rhombohedral K$_2$MgMnCl$_6$ in R$\bar{3}$m | DFT-HSE06 | theoretical minimum vertical gap between the valence and conduction bands: 5.29 eV